compound; space group; case; theory; remark; result
LaTa3O9; C2/m; p-type conduction; r2SCAN+SOC; -; "Seebeck coefficient at 900 K (doping 1e+18 per cm³) 807 μV/K; Seebeck coefficient at 900 K (doping 1e+19 per cm³) 608 μV/K; Seebeck coefficient at 900 K (doping 1e+20 per cm³) 410 μV/K; Seebeck coefficient at 900 K (doping 1e+21 per cm³) 214 μV/K"
Fe2Pd9In; P4/mmm; -; DFT-r2SCAN; -; "resistivity times mean free path along worst axis 18.5 ×10⁻¹⁶ Ω m²; spin polarisation of current 59 %"
Sr2PdGa10; I4/mmm; Na substituting for Sr, 1 in 4; PET-OMAD-S (machine-learned potential); -; substitution energy 1.58 eV
A15 V3Al; -; +1.5% uniaxial strain along [110], other dimensions held; DFT (LDA); -; net magnetic moment 0.00 μB/atom
Ti(NH3)2(CH4)F4·H2O; P1; -; r2SCAN+rVV10; -; "shear modulus 4 GPa; Young's modulus 10 GPa"
ScCuPb; P-62m; -; vdW-DF; -; density of states within about 0.4 eV of the Fermi level 0.314 states/eV per atom
Sc2MgZn2; P4/mbm; -; DFT-r2SCAN; -; "daylight through a 10 nm film 31 %; width of hyperbolic range 0.00 eV; mean interband ε2 from 800 to 2500 nm 41"
FeNi5; P4/mmm; (110) surface, 6.9 Å film; DFT-HSE06; -; theoretical band gap 0.00 eV
AlB2-type ScB2; -; -; DFT-r2SCAN; -; "rms displacement along one axis at 0 K (Sc) 0.038 Å; rms displacement along one axis at 0 K (B) 0.053 Å"
RbAu2F7; C2/c; -; DFT-r2SCAN; -; "electron mass (at 17° from the normal to the bc plane) 1.1 m_e; electron mass (at 17° from c) 24 m_e"
P6_3/mmc La (0001)/Fm-3m PtIn2 (111); -; -; r2SCAN+rVV10; -; "work of separation 2.26 J/m²; shortest distance across 3.04 Å; contact potential -0.970 eV"
TiNb5; Cmmm; at 2.5 GPa; HSE03; -; theoretical band gap 0.00 eV
Gd; Cmme; -; DFT-r2SCAN; -; "electrons per atom (filled shells, Gd 5d) 2.1; band centre from the Fermi level (filled shells, Gd 5d) -1.01 eV; electrons per atom (filled shells, Gd 4f) 7.0; band centre from the Fermi level (filled shells, Gd 4f) -5.63 eV"
Ba2GaAsO; P21/m; -; r2SCAN+rVV10; -; "mean on site force constant (Ba) 75 N/m; mean on site force constant (Ga) 123 N/m; mean on site force constant (As) 65 N/m; mean on site force constant (O) 113 N/m"
a-SiSe (atomic ratio Si:Se = 41:59); -; -; r2SCAN+rVV10; "a learned potential made the glass; this method failed its lab check; its conductivities tend to be low"; "Allen-Feldman thermal conductivity at 300 K 0.182 W/(m K); thermal diffusivity at 300 K 0.148 mm²/s"
AgPdCl3; C2/m; -; r2SCAN+rVV10; -; "nearest neighbours (Pd–Cl) 2.30 Å; nearest neighbours (Ag–Cl) 2.65 Å"